Calculated properties

Calculations on YNi3 in R-3m with r²SCAN yield a rms displacement along one axis at 0 K (Y) of 0.039 Å and a rms displacement along one axis at 0 K (Ni) of 0.042 Å.

Calculations on Sc6SbO12 in R-3 with r²SCAN yield a rms displacement along one axis at 0 K (Sc) of 0.044 Å, a rms displacement along one axis at 0 K (Sb) of 0.029 Å and a rms displacement along one axis at 0 K (O) of 0.056 Å.

Calculations on Mg5CdS6 in C2/m with r²SCAN yield a rms displacement along one axis at 0 K (Mg) of 0.060 Å, a rms displacement along one axis at 0 K (Cd) of 0.041 Å and a rms displacement along one axis at 0 K (S) of 0.051 Å.

With r²SCAN, we obtain for Mg5(BO3)3F in Pnma a rms displacement along one axis at 0 K (Mg) of 0.049 Å, a rms displacement along one axis at 0 K (B) of 0.051 Å, a rms displacement along one axis at 0 K (O) of 0.052 Å and a rms displacement along one axis at 0 K (F) of 0.057 Å.

Calculations on AgZnMn4Se8 in F-43m with r²SCAN yield a rms displacement along one axis at 0 K (Ag) of 0.047 Å, a rms displacement along one axis at 0 K (Zn) of 0.049 Å, a rms displacement along one axis at 0 K (Mn) of 0.047 Å and a rms displacement along one axis at 0 K (Se) of 0.045 Å.

Calculations on SrGaS3 in P-1 with r²SCAN yield a rms displacement along one axis at 0 K (Sr) of 0.049 Å, a rms displacement along one axis at 0 K (Ga) of 0.045 Å and a rms displacement along one axis at 0 K (S) of 0.057 Å.

Calculations on Li5AlS4 in P2_1/m with r²SCAN yield a rms displacement along one axis at 0 K (Li) of 0.100 Å, a rms displacement along one axis at 0 K (Al) of 0.052 Å and a rms displacement along one axis at 0 K (S) of 0.056 Å.

Calculations on Rb3CuO2 in P2_1/c with r²SCAN yield a rms displacement along one axis at 0 K (Rb) of 0.054 Å, a rms displacement along one axis at 0 K (Cu) of 0.050 Å and a rms displacement along one axis at 0 K (O) of 0.076 Å.